CuPt-ordered InAs0.5P0.5, O_{As}, in the growth regime where the defect forms most readily by r2SCAN+rVV10 with HSE06 band edges → formation energy E_f of the defect with charge +1 for a Fermi level at the top of the valence band 1.06 eV, formation energy E_f of the defect with charge 0 for a Fermi level at the top of the valence band 1.89 eV
rhombohedral Sc2ZrFe9 in R-3m by DFT-r2SCAN → Sc-site Vzz 0.51 ×10²¹ V/m², electric field gradient asymmetry η at the scandium nucleus 0.00, Sc NQCC (absolute value) 2.70 MHz, position of the highest-frequency peak in the scandium NQR spectrum 0.579 MHz, Zr-site Vzz 7.33 ×10²¹ V/m², electric field gradient asymmetry η at the zirconium nucleus 0.00
trigonal Li3NdBi2 in P-3m1 by DFT-r2SCAN → Bader partial charge averaged over Li sites 0.86 e, Bader partial charge averaged over Nd sites 1.56 e, Bader partial charge averaged over Bi sites -2.07 e
PtS(101) (P4_2/mmc)/GeTe(11-20) (R3m) heterointerface by r2SCAN+rVV10 with HSE06 band edges → valence band lineup (PtS measured from GeTe) -0.87 eV, conduction band lineup (PtS measured from GeTe) -0.01 eV
monoclinic B4C in C2 by r2SCAN+rVV10 → calculated energy band gap 3.28 eV; vs experiment: B4C (rhombohedral, R-3m): band gap = 2.1 eV (298 K, listed as direct)
orthorhombic AlCoMoNi in Pmmm by DFT (LDA) → density of states N(E) averaged over approximately EF ± 0.2 eV 1.377 states/eV per atom, mean Fermi speed 2.198 10⁵ m/s, spin polarization around the Fermi energy 10.25 %, maximum site-projected spin moment 0.403 μB
CuAl4 in R-3m by EAM (force field) → average volume per atom 14.8 Å3/atom
orthorhombic CrSbO4 in Cmmm by r2SCAN+U → Bader volume averaged over Cr sites 7.8 Å^3, Bader volume averaged over Sb sites 8.9 Å^3, Bader volume averaged over O sites 12.0 Å^3
hexagonal SrIn3 in P6_3/mmc by r2SCAN+rVV10 → average volume per atom 28.1 Å3/atom
monoclinic K5SnBi3 in P2_1/c by r2SCAN+rVV10 shifted to the HSE06 gap → refractive index (589 nm, 18° from c) 2.95, principal refractive index at 589 nm (49° from a) 3.20, index of refraction for b-polarized light (589 nm) 3.43
MnCo3Pt12 in P4/mmm by DFT-r2SCAN → magnetic moment per atom 0.87 μB/atom
orthorhombic BaAg5Se4 in Immm by r2SCAN+rVV10 → reflection dip wavelength λ_dip 720 nm, R_min at the reflectivity dip 18 %
orthorhombic Ca3SeS2 in Immm by DFT-r2SCAN → electron effective mass along b 0.41 m₀, electron effective mass along a 0.43 m₀, electron effective mass me* along the c direction 0.44 m₀
Hf2Mo2N in P4/mmm by DFT-r2SCAN → crystal density 12.31 g/cm³, decomposition energy ΔEd (compound minus competing phases) 44 meV per atom, cohesion energy 6.58 eV/atom, N(EF) 0.42 per eV per atom
Au on amorphous HfSiO4 by r2SCAN with HSE06 band edges (remark: a learned potential made the glass; doubtful) → p-SBH 3.78 eV
trigonal LaNiIrO6 in P312, Ni 2p3/2 by r2SCAN+U → VBM-referenced binding energy (BE) 856.28 eV
rhombohedral AuSn2Sb in R3m by BEEF-vdW → calculated energy band gap 0.00 eV
Nd2Ti2O5S2 in I4/mmm, O vacancy, site 8g at 0 0.5 0.1, in the growth that favours it most by r2SCAN with HSE06 band edges (remark: further charges may be stable) → formation energy E_f of the defect with charge +2 for a Fermi level at the top of the valence band -1.93 eV, formation energy E_f of the defect with charge 0 for a Fermi level at the top of the valence band 1.42 eV
BaAgAuIn in R3m by DFT-r2SCAN → ε2^inter(0.5 eV) 60, ε2^inter(0.75 eV) 35, ε2^inter(1 eV) 20, ε2^inter(1.25 eV) 19, ε2^inter(1.5 eV) 13, ε2^inter(2 eV) 7.2
triclinic TlY8Mn7O24 in P-1 by r2SCAN+U → maximum local magnetic moment 3.40 μB, magnetisation μ0M 0.70 T, energy by which FM order is favored over the best competing order 5 meV per magnetic atom
orthorhombic Rb2Hg3S4 in Ibam, V_{Hg}, Wyckoff site 8g, x = 0, y = 0.34, z = 0.25 by DFT-HSE06 (remark: further charges may be stable) → trap level Et − Ev (2+/3+) 0.10 eV, trap depth Ec − Et (2+/3+) 2.62 eV, trap level Et − Ev (0/2+) 1.06 eV, trap depth Ec − Et (0/2+) 1.66 eV, trap level Et − Ev (2-/0) 1.51 eV, trap depth Ec − Et (2-/0) 1.22 eV
monoclinic Sr2BiRuO6 in P2_1/c by DFT-r2SCAN → bandgap pressure coefficient αP -29.7 meV/GPa, calculated volumetric deformation potential of the energy gap 4.10 eV, calculated derivative of the smallest direct gap with respect to ln V 3.97 eV, slope of ln(magnetic moment) vs. ln(volume) 0.20, bulk modulus 138 GPa
Sc3Sn in P63/mmc by DFT-r2SCAN (remark: metallic, and in good metals electrons carry most of the heat) → ratio of bulk modulus to shear modulus 1.72, longitudinal wave speed cL 5.26 km/s, shear-wave speed cs 3.01 km/s, average sound velocity 3.35 km/s, ΘD 351 K, minimum lattice contribution to the thermal conductivity 0.78 W m⁻¹ K⁻¹
orthorhombic RbSnH3 in Pnma by r2SCAN shifted to the HSE06 gap → refractive index in the long-wavelength limit 1.98, high-frequency dielectric constant 3.91, optical constant n at 589 nm 2.12, Δn(λ → ∞) 0.082, optical anisotropy Δn (589 nm) 0.146, Abbe number (νd) 8.4
A15 W3Si by DFT-r2SCAN → Re εr at 633 nm wavelength 15, imaginary part of the dielectric constant at a wavelength of 633 nm 24
monoclinic RuIrSb6 in C2/m by r2SCAN+rVV10 → DOS at the Fermi level (SOC included) 0.60 per eV per atom
GaSb0.1875As0.8125/In0.3125Al0.6875As0.5Sb0.5 heterostructure, coherently strained to (001)-oriented InP by HSE06+SOC → conduction band lineup (In0.3125Al0.6875As0.5Sb0.5 measured from GaSb0.1875As0.8125) 0.752 eV, valence band lineup (GaSb0.1875As0.8125 measured from In0.3125Al0.6875As0.5Sb0.5) 0.051 eV, calculated band gap of GaSb0.1875As0.8125 0.590 eV, calculated band gap of In0.3125Al0.6875As0.5Sb0.5 1.393 eV
tetragonal CaY2Pd2 in P4/mbm by DFT-r2SCAN → Y 4d PDOS per atom integrated over occupied states 2.0, band center ε_4d − EF of occupied Y states -2.05 eV, Pd 4d PDOS per atom integrated over occupied states 9.4, band center ε_4d − EF of occupied Pd states -3.40 eV
tetragonal Na2HgO2 in I4/mmm, small hole polaron by DFT-r2SCAN → self-trapping energy EST 0.25 eV, height of the level above the top of the valence band 0.67 eV, structural distortion energy ΔE_dist 0.42 eV
cubic perovskite SrMoO3, (310) surface plane, outermost layer 2 O, subsurface SrMoO and, on the other side, outermost layer SrMoO, subsurface 2 O by DFT-r2SCAN → avg. surface energy γs 1.49 J/m², average isotropic surface stress (positive = tensile) 0.8 N/m
chalcopyrite LiGaTe2 in I-42d, (110) surface by r2SCAN+rVV10 → surface semilocal IP 5.61 eV, depth of the conduction band minimum below the vacuum level in semilocal DFT 3.66 eV
orthorhombic TiPdIn2 in Cmcm by DFT-r2SCAN → Bader volume averaged over Ti sites 13.7 Å^3, Bader volume averaged over Pd sites 21.9 Å^3, Bader volume averaged over In sites 21.3 Å^3